DFT results

* NiPt3Si4 in P21/m, (012) surface: the study of adsorption in HSE06+D4 (starting from r2SCAN's structures) E_ads(H) from HSE06+D4 -0.93 eV, CH3 adsorption energy (HSE06+D4) -0.81 eV, ΔΔE_ads(H − CH3) with the D4-corrected HSE06 hybrid functional -0.12 eV